| Crystal | Symmetry | Case | Method | Remark | Defect formation energy at the valence band maximum (q = 0) [eV] | Defect formation energy at the valence band maximum (q = -1) [eV] | Defect formation energy at the valence band maximum (q = -2) [eV] |
|---|---|---|---|---|---|---|---|
| monoclinic SnPt2S6 | C2/m | S(i), growth conditions most conducive to defect formation | r2SCAN+rVV10 with HSE06 band edges | further charges may be stable | 1.26 | 3.83 | 5.33 |